Simulation summary

[r2SCAN] cubic TiV₃C₄ (space group Pm3̄m): magnetic moment per formula unit = 0.00 μB
[PBE] cubic Fe₃Pd (space group Pm3̄m) (remark: not the ground state; doubtful: the cells may be in different spin or electronic states, so their differences needn't come from the stated change): magnetic moment = 6.77 μB/formula unit
[r2SCAN] trigonal Al₂TaN₃ (space group P3m1): magnetic moment = 0.00 μB per formula unit
[r2SCAN] orthorhombic YHf₃N₅ (space group Cmcm): magnetic moment per formula unit = 0.00 μB
[r2SCAN+SOC] monoclinic Na₂LiFe₃O₆ (space group C2/m) (remark: another spin order may be lower): magnetic moment per formula unit = 14.99 μB
[r2SCAN] orthorhombic lanthanum gallium oxide: magnetic moment = 0.00 μB per formula unit
[r2SCAN+rVV10] orthorhombic AlSn₂Se₅F (space group Cmmm) (remark: the magnetic order is undecided): total magnetic moment = 0.24 μB/formula unit
[r2SCAN] ZrNb2Fe5 (space group R-3m): magnetic moment per formula unit = 10.44 μB
[r2SCANh] Ba2PdH4 (space group P3m1): net moment = 0.00 μB/formula unit
[HISS] tetragonal TiVO₄ (space group I4₁md): magnetic moment = 1.00 μB/formula unit